Simulation summary

Task: estimate the PBEsol result for Cs₄Sn₂BrCl₃I₄ (space group C2/m).
Answer: unit cell volume (28 atoms) 1179 Å³